First-principles data

Task: estimate the r2SCAN result for Fe2MnAl (Amm2).
Answer: bulk modulus 147 GPa

Task: estimate the r²SCAN+U+rVV10 result for Br$_{6}$CrRh (C2).
Answer: Curie temperature 6.0 K, mean field temperature 8.5 K, Curie Weiss temperature 8.5 K, magnon bandwidth 2.5 meV, spin wave stiffness 7.6 meV Å² and exchange stiffness 0.04 pJ/m

Q: What does r2SCAN give for IrNi$_{2}$ (C2/m)?
A: The elastic constant (C46) is -15.0 GPa.

Task: estimate the HSE06+BSE result for K3GaH2F4 (C2/m).
Answer: binding energy of the lowest direct exciton 1.794 eV, energy of the lowest bright exciton 5.428 eV and refractive index at 589 nm with excitons 1.591

Task: estimate the r²SCAN+rVV10 result for the (011) Se$_{2}$Th surface (Pnma) (top layer Se, then Se and Th).
Answer: outer atoms move out from slab middle (Se) -0.13 Å

Q: What does HSE06 give for Ag$_{2}$AlCa$_{3}$ (Cmmm)?
A: The calculated band gap is 0.00 eV.

Task: estimate the PBE0 result for an yttrium–niobium defect pair (Y$_\text{Hf}$–Nb$_\text{Hf}$) in monoclinic HfO$_{2}$.
Answer: transition level above valence band (+1/0) 0.66 eV, transition level above valence band (0/-1) 4.40 eV and transition level above valence band (-1/-2) 5.15 eV

Q: What does r2SCAN give for Ga$_{2}$ScY$_{2}$ (C2/m)?
A: The states at the Fermi level is 0.60 per eV per atom.

Q: What does r²SCAN+U give for H$_{2}$Mn$_{3}$O$_{16}$P$_{4}$Pb$_{2}$ (P2$_{1}$/c)?
A: The Neel temperature is 5.7 K, the mean field temperature is 12 K and the Curie Weiss temperature is -10 K.

Q: What does HSEsol give for a neutral boron interstitial defect in C$_{4}$Nb$_{3}$Ti$_{5}$ (Cm) (supercell of 24 atoms)?
A: The density of states within about 0.4 eV of the Fermi level is 0.381 states/eV per atom.

Task: estimate the r²SCAN+rVV10 result for a vertical PtSeTe/ZrNBr heterostructure of monolayers.
Answer: binding energy 13.2 meV/Å², spacing 3.74 Å and interface dipole 0.0828 eV

Q: What does r2SCAN give for the (11-1) surface of CoIn2 (P-1) (ending in In over Co)?
A: The surface energy is 0.77 J/m2.